Calculated properties

- Cu1 Fe5 Mn2 (P4/mmm, no. 123): r²SCAN formation enthalpy 0.04 eV/atom
- defect chalcopyrite ZnIn2Te4: r2SCAN+rVV10 formation enthalpy -0.47 eV/atom